With r2SCAN, we obtain for Gd5C2Cl9 (space group P21/c) (remark: the magnetic order is undecided) a largest local moment of 6.95 Bohr magnetons, a μ_0M_s of 0.19 T and an energetic preference for ferromagnetism over the lowest-lying alternative ordering of -4 meV per magnetic atom.
With r²SCAN+rVV10 with HSE06 band edges, we obtain for a silica(101) (P41212)/cubic magnesium stannide (111) heterostructure an Ev(film) - Ev(substrate) of -6.03 eV and an Ec(film) - Ec(substrate) of 1.49 eV.
Calculations on C4H6O6 (space group P21) with r²SCAN+rVV10 yield a C44 of 13.1 GPa, a C55 of 18.4 GPa, a C66 of 9.9 GPa, a C15 of -7.3 GPa, a C25 of -0.6 GPa and a C35 of -25.1 GPa.
Calculations on Pr on Ag's site in AgInGeTe4 (space group I-4) (in the growth that favours it most) with r²SCAN+rVV10 with HSE06 band edges (remark: further charges may be stable) yield a defect formation energy E^f for a mid-gap Fermi level of 2.70 eV.
Calculations on a Co2GeP(10-1) slab (space group P21/c) (spin-unpolarized) with r2SCAN yield an electron work function of 5.01 eV.
Calculations on FeMgTl2F6 (space group Immm) with r²SCAN+U yield an absolute value of the spin moment μS at the Fe site (SOC included) of 3.52 Bohr magnetons.
Calculations on Rb2LiCmBr6 (space group Fm-3m) with r²SCAN+rVV10 yield a Cm spin moment magnitude (with SOC) of 6.55 Bohr magnetons and a net μ_spin (SOC) of 6.84 μB per formula unit.
Calculations on Al4IrRh3 (space group P4/mmm) (under biaxial strain of +2% in the (110) plane, other dimensions fixed) with r2SCAN yield an average distance from each atom to its closest neighbor of 2.596 angstrom, a minimum first-shell distance around Al of 2.593 angstrom and a d_max from Al to its first coordination shell of 2.644 angstrom.
Calculations on Ag2Al2TeSe3 (space group C2) with r²SCAN with spin–orbit coupling yield a Seebeck coefficient α (undoped, direction of maximum σ, T = 900 K) of -767 μV K⁻¹, a Seebeck coefficient α without doping (second most conductive axis, T = 900 K) of -778 μV K⁻¹ and a thermopower S at 900 K (undoped, direction of third-highest electrical conductivity) of -782 μV K⁻¹.
With HSE06, we obtain for CsSiTe2 (space group P42/nmc) a calculated band-gap energy of 2.18 eV.
Calculations on V2CdMgO7 (space group C2) with G0W0+BSE yield an EB of the lowest-lying direct exciton of 1.650 eV, a lowest dipole-allowed exciton energy of 3.746 eV and a refractive index at λ = 589 nm from the Bethe–Salpeter equation of 2.070.
Calculations on Al on Zr's site next to Mg on Zr's site in monoclinic ZrO2 (space group P21/c) with PBE0 (remark: the host may rearrange around Al_Zr–Mg_Zr(-1)) yield an E_bind for Al_{Zr} (q = -1) + Mg_{Zr} (q = 0) ⇌ (Al_{Zr}–Mg_{Zr}) (q = -1) (> 0 is attractive) of 1.11 eV.
Calculations on C8H4ClNO2 (space group Pna21) with r²SCAN+rVV10 shifted to the HSE06 gap yield a real part of the refractive index for E ∥ a at 589 nm of 1.99, a refractive index for 589 nm light polarised parallel to the b-axis of 1.94 and a RI at 589 nm (along c) of 2.05.
Calculations on In3Y10Te3 (space group P-62m) with r2SCAN yield a number of electrons in occupied 5s states per Te atom of 1.6, a band center ε_5s − EF of occupied Te states of -12.70 eV, a number of electrons in occupied 5p states per Te atom of 4.3 and a band center ε_5p − EF of occupied Te states of -4.51 eV.
With r²SCAN+rVV10, we obtain for CdHg2MgTe4 (space group I-42m) an rms displacement of Mg along c at 298 K of 0.150 angstrom, a Mg RMS displacement ⊥ c at 298 K of 0.154 angstrom, an rms displacement of Hg along c at 298 K of 0.209 angstrom, a Hg RMS displacement ⊥ c at 298 K of 0.189 angstrom, an rms displacement of Cd along c at 298 K of 0.159 angstrom and a Cd RMS displacement ⊥ c at 298 K of 0.168 angstrom.
Calculations on the (11-20) surface of CuGeO3 (space group R-3) (ending in O over O and Ge) with r2SCAN yield an out-of-plane displacement of outer oxygen atoms (positive away from the slab centre) of 0.06 angstrom.
With r²SCAN+rVV10, we obtain for Cs8HgTl4In6 (space group R3c) a shear modulus G of 7 GPa and a modulus of elasticity in tension of 17 GPa.
With r²SCAN with spin–orbit coupling, we obtain for CB electrons in In2ZnSe3S (space group P1) a thermopower at 600 K for a doping level of 1e+18 cm⁻³ of -357 μV K⁻¹, a thermopower at 600 K for a doping level of 1e+19 cm⁻³ of -174 μV K⁻¹ and a thermopower at 600 K for a doping level of 1e+20 cm⁻³ of -56 μV K⁻¹.
Calculations on Ga2CdSiO6 (space group P-6m2) (in the unit cell of ZnGa2SiO6) with LDA yield a N(E) within ~0.2 eV of EF of 0.077 states/eV per atom.
With r2SCAN, we obtain for Hf4InAlC2 (space group P-6m2) an average Bader volume per Hf atom of 14.2 Å^3, an average Bader volume per In atom of 27.3 Å^3, an average Bader volume per Al atom of 24.4 Å^3 and an average Bader volume per C atom of 14.0 Å^3.
With r2SCAN, we obtain for BiLaBa2O6 (space group C2/m) a ΔHf of -2.60 eV/atom.
With r2SCAN, we obtain for Zn2Ag2Sr (space group I4/mmm) a principal component of the electric field gradient at the strontium site of 2.37 ×10²¹ V/m², an asymmetry parameter of the electric field gradient at Sr of 0.00, a magnitude of e²qQ/h at the Sr site of 17.5 MHz, a highest Sr NQR frequency of 2.91 MHz, a principal component of the electric field gradient at the silver site of -3.39 ×10²¹ V/m² and an asymmetry parameter of the electric field gradient at Ag of 0.00.
Calculations on Pt5Ta4Mg (space group P4/mmm) with r2SCAN yield a 5d-projected local density of states at the Fermi level per eV per tantalum atom of 0.60 and a 5d-projected local density of states at the Fermi level per eV per platinum atom of 0.22.
With r2SCAN, we obtain for V2RbSbO8 (space group C2/m) a b-axis hole mass mh,b of 1.9 m_e and a m*h (17° off [10−1]) of 4.0 m_e.
With r2SCAN, we obtain for GaMg4Y5 (space group P4/mmm) a volume-normalized absorption cross section of a small nanosphere in water (400–700 nm) of 18 μm²/μm³ and a volume-normalized absorption cross section of a small nanosphere in water (700–1350 nm) of 6.0 μm²/μm³.
Calculations on Ti8C7 (space group P-3m1) with r2SCAN yield a mass per unit volume of 4.79 g/cc, an E_compound − E_competing phases of 61 meV atom⁻¹, an atomisation energy per atom of 6.98 eV/atom and a total DOS at the Fermi energy of 0.19 per eV per atom.
With HSE06, we obtain for interstitial Al (Al_{i}) in a-Al50N50 (mean across sites) (remark: this method missed its lab check in oxides; a learned potential made the glass; only 2 of 6 sites gave a value) a vertical trap level above the valence band edge for q = +2 → +1 of 2.09 eV and a vertical transition level (+2 → +1), depth below the conduction band minimum of 1.31 eV.
With PET-OMat-S (machine-learned potential), we obtain for PbScBa6O2 (space group P4/mmm) (P4/mmm ordering, 33% unlike pairs) a volume of 35.2 Å³/atom.
With r²SCAN with spin–orbit coupling, we obtain for HgCd4Te5 (space group R3m) (remark: The undoped crystal's own electrons and holes change the coefficient by 10 μV/K or more up to 10¹⁸ per cm³ at 600 K and up to 10¹⁹ at 900 K, and the second set's often at heavier doping and lower temperature too. Those values, of which some even have their sign reversed, hang on the gap, and on giving electrons and holes the same relaxation time. r2SCAN usually makes a gap too narrow. HSE06 gives these bands a gap of 0.75 eV) an undoped electrical conductivity over relaxation time along the a axis at 300 K of 0.00042 ×10¹⁸ per Ω m s, an undoped electrical conductivity over relaxation time along the a axis at 600 K of 0.056 ×10¹⁸ per Ω m s and an undoped electrical conductivity over relaxation time along the a axis at 900 K of 0.35 ×10¹⁸ per Ω m s.
Calculations on LaZnSbS (space group R-3m) with r²SCAN+rVV10 yield a single-axis rms displacement u_rms (La, 0 K) of 0.038 angstrom, a single-axis rms displacement u_rms (Zn, 0 K) of 0.053 angstrom, a single-axis rms displacement u_rms (Sb, 0 K) of 0.040 angstrom and a single-axis rms displacement u_rms (S, 0 K) of 0.052 angstrom.
With r2SCAN, we obtain for Cu4Mn (space group I4/m) a number of electrons in occupied 3d states per Mn atom of 5.6, a band center ε_3d − EF of occupied Mn states of -3.12 eV, a number of electrons in occupied 3d states per Cu atom of 9.8 and a band center ε_3d − EF of occupied Cu states of -3.17 eV.
With HSE06 with spin–orbit coupling, we obtain for CB electrons in AgNa2As (space group Cmcm) a maximum PF/τ at 300 K with a Seebeck coefficient of at least 100 μV/K in magnitude of 7.2 ×10¹⁰ W/(m K² s).